When CaNi2O4 (P21/m) is calculated with r2SCAN, the unit-cell volume (Z = 2) is 156.1 Å³ and the volume per atom is 11.15 Å³.
When TiNb2CrN4 (R3m) is calculated with HSE06 (remark: doubtful), the cell volume (hexagonal axes) is 236.1 Å³ and the number of formula units Z is 3.
When Ga6P2As3Sb (P3m1) is calculated with r2SCAN, the volume of the conventional unit cell (Z = 1) is 228.2 Å³.
When Rb3KZn2Sn2 (Pm) is calculated with PBEsol, the cell volume V is 296.8 Å³, the number of atoms in the cell is 8 and the volume per atom is 37.10 Å³.
When Hf3ZrO8 (Amm2) is calculated with BLYP, the unit cell volume is 284.7 Å³ and the number of atoms in the cell is 24.
We ran r2SCAN on BaNiP2 (P21/c) and found that its unit cell volume (8 atoms) is 176.3 Å³.
When PbAl2O4 (P63) is calculated with PBE, the unit cell volume (Z = 2) is 218.7 Å³.
We ran PET-OMAD-S (machine-learned potential) on KLaZrTiO6 (F-43m) and found that its conventional cell volume is 515.1 Å³, its number of atoms in the cell is 40 and its volume per atom is 12.88 Å³.
When Sr2ThLi2S5 (C2/m) is calculated with HISS+SOC, the cell volume V is 461.6 Å³, the number of atoms in the cell is 20 and the volume per atom is 23.08 Å³.
When GeC (R3m) is calculated with PBEsol, the conventional cell volume (hexagonal axes, Z = 27) is 640.9 Å³.
We ran r2SCAN on Sr2Pd4SnAs3 (P-4m2) and found that its volume of the conventional unit cell (10 atoms) is 206.9 Å³.
When YZr5Zn6 (Immm) is calculated with r2SCAN, the unit-cell volume (Z = 2) is 454.5 Å³.
When Li4NCl (R-3m) is calculated with r2SCANh, the unit cell volume (hexagonal axes) is 222.8 Å³ and the number of atoms in the cell is 18.
When Cu3Sn2Pb (R32) is calculated with N12, the cell volume (hexagonal axes, 36 atoms) is 689.0 Å³ and the volume per atom is 19.14 Å³.
When wurtzite BAs (P63mc) is calculated with PBE, the cell volume (Z = 2) is 55.68 Å³.
When Mn2Cu3Al (R-3m) is calculated with r2SCAN, the unit cell volume (hexagonal axes, Z = 3) is 239.0 Å³ and the volume per atom is 13.28 Å³.
When ScTiN2 (I41/amd) is calculated with PBEsol, the volume of the conventional unit cell is 161.6 Å³, the number of formula units Z is 4 and the volume per atom is 10.10 Å³.
We ran MACE-MPA-0 (machine-learned potential) on TiTaRe3 (Fmm2) and found that its unit-cell volume is 312.7 Å³ and its number of formula units Z is 4.
We ran optB88-vdW on Sr2SnGe2 (P2/m) and found that its cell volume is 147.8 Å³ and its number of formula units Z is 1.
When Cs2Sr(TeO3)2 (R-3m) is calculated with r2SCAN, the unit cell volume (hexagonal axes) is 730.6 Å³ and the number of atoms in the cell is 33.
We ran PBE on RhO2 (Fm-3m) and found that its unit cell volume is 119.3 Å³ and its number of formula units Z is 4.
When ScZrGa2 (Pmmm) is calculated with PET-OMAD-S (machine-learned potential), the unit cell volume (Z = 1) is 72.14 Å³.
We ran MACE-MPA-0 (machine-learned potential) on KRbCrF6 (F-43m) and found that its unit cell volume (36 atoms) is 677.1 Å³.
We ran HSE06 on Zr2Ti2PbAs (I4mm) and found that its volume of the unit cell is 232.9 Å³, its number of atoms in the cell is 12 and its volume per atom is 19.41 Å³.